DFT results

formula, symmetry, system, functional, electronic heat capacity coefficient γ [mJ/(mol K²)]
monoclinic Zr₈Co₂N, C2/m, -, PBEsol+DMFT, 29.71
tetragonal Zr₅Co, P4/mmm, applied [100]–[001] shear of +4.5%, PBEsol+DMFT, 18.504